Calculated properties

crystal	symmetry	case	functional	result
RbAgOsBr₆	C2	-	r2SCAN+rVV10	formation energy per atom -0.6 eV per atom
Cs₂P₃Se₆	P2₁/c	-	r2SCAN+rVV10	⟨V_Bader⟩(Cs) 38.0 Å3; ⟨V_Bader⟩(P) 17.1 Å3; ⟨V_Bader⟩(Se) 36.9 Å3
(101̄0) hexagonal triuranium octaoxide surface	-	d_slab = 5.9 Å	GGA-PBEsol	surface energy 0.9 J/m^2
(112̄0) Fe₁₂CN₂ surface	P312	-	r²SCAN	surface energy 2.3 J/m^2
BaSrAsBr	R3m	-	r2SCAN+rVV10	effective mass of electrons in the (001) plane 0.46 m_0; electron mass parallel to the c-axis 0.45 m_0
Pb₃GeO₅	P2₁	F substituting for O (F_O), Wyckoff position 2a (0.12, 0.69, 0.89)	r2SCAN with HSE06 band edges	ZPL position for hole capture by a center of charge -1 2.60 eV; dFC (hole capture, initial charge state -1) 0.70 eV; mean phonon energy ħω for hole capture at q = -1 32 meV; S (Huang–Rhys, lower bound) for h⁺ capture at q = -1 22.2; classical activation energy for non-radiative capture of a hole by the defect with charge -1 1.28 eV; PL band maximum ħω_max for radiative capture of a VBM hole in charge state -1 1.90 eV
TiNiP	Pnma	-	r2SCAN+DMFT at 600 K with a fixed double counting, paramagnetic	DMFT spectral gap in the paramagnetic state 0.0 eV; m*/m_DFT from DMFT 1.20; linear specific-heat coefficient γ (DMFT, per f.u.) 4.8 mJ/(mol K²); largest DMFT instantaneous on-site magnetic moment (z component) 1.59 μB; largest long-lived local moment along one axis in paramagnetic DMFT 0.10 μB
Au	Fm-3m	+1.5% uniaxial strain along [111], other dimensions held	r²SCAN	average distance from each atom to its closest neighbor 2.916 Å; shortest Au–neighbor distance in the first coordination shell 2.916 Å; longest Au–X distance (X = first-shell neighbor) 2.945 Å